Calculated properties

According to r2SCAN meta-GGA, monoclinic NaLiMnO$_3$ (C2/m, monoclinic) has a density of 3.97 g/cm³ and a cohesive energy of 4.52 eV/atom.